{"formula": "gamma′-tetracobalt nitride", "case": "biaxially strained by -3% in the (111) plane", "xc": "DFT-PBEsol", "magnetic moment per atom [μB/atom]": 1.21}
{"formula": "AlBN2", "sg": "R3m", "case": "at a pressure of 6 GPa", "xc": "mBJ", "calculated band-gap energy [eV]": 4.66}
{"formula": "strontium silicide Sr5Si3", "sg": "I4/mcm", "xc": "DFT (r2SCAN)", "distance between nearest silicon atoms [angstrom]": 2.45, "Sr–Si nearest-neighbor distance [angstrom]": 3.27}
{"formula": "HfZr5", "sg": "Cmmm", "xc": "DFT (r2SCAN)", "formation energy [eV per atom]": 0.07}
{"formula": "Ga4GeSb2Se", "sg": "I-42m", "case": "600 K", "xc": "r2SCAN+rVV10", "wavenumber below which vibrational modes carry 50% of the heat current [cm^-1]": 42, "wavenumber below which vibrational modes carry 90% of the heat current [cm^-1]": 87}
{"formula": "amorphous Ta–Ti–Bi–O (15.8 at.% Ta, 10.1 at.% Ti, 5.7 at.% Bi and 68.4 at.% O)", "xc": "r2SCAN+rVV10", "remark": "a learned potential made the glass", "dens. [g/cm³]": 7.01}
{"formula": "K8LiAg7Bi8Cl40", "sg": "C2", "case": "(51-2) surface", "xc": "DFT (r2SCAN)", "remark": "perhaps lowered by a distortion", "surface energy per unit area [J m-2]": 0.14}
{"formula": "TiOs in contact with β-Ga2O3(001)", "xc": "r2SCAN with HSE06 band edges", "remark": "this method failed its lab check", "φBn [eV]": 0.11, "φBp [eV]": 4.07}
{"formula": "CuScOSe", "sg": "P4/nmm", "case": "temperature: 600, bands: hse06, carriers: holes, doping: 21", "xc": "phonons at Γ and the response to a field (r2SCAN)", "zero-frequency dielectric constant ε(0) given to AMSET": 34.4, "effective PO phonon energy ħω_PO [meV]": 31}
{"formula": "zinc palladium oxide Zn2PdO4", "sg": "P4122", "case": "600 K", "xc": "DFT (r2SCAN)", "100 × F_cubic/F_harmonic at classical thermal displacements": 21, "four-phonon percentage of the total scattering rate of heat-carrying phonons": 10, "percentage of lattice thermal conductivity from wave-like tunnelling": 7}
{"formula": "Ca2InSbP", "sg": "P21/m", "xc": "r2SCAN+rVV10", "L*": 72, "a* value": 4, "b*": 9, "colour coordinate C* (CIELAB)": 9}
{"formula": "Mn0.25Zn0.75Pd", "sg": "P4/mmm", "case": "substitutionally disordered alloy", "xc": "DFT (r2SCAN)", "mean nearest-neighbour Mn–Mn distance [angstrom]": 2.83, "average manganese–zinc nearest-neighbour (NN) separation [angstrom]": 2.89, "average manganese–palladium nearest-neighbour (NN) separation [angstrom]": 2.68, "mean nearest-neighbour Zn–Zn distance [angstrom]": 2.90, "average zinc–palladium nearest-neighbour (NN) separation [angstrom]": 2.65}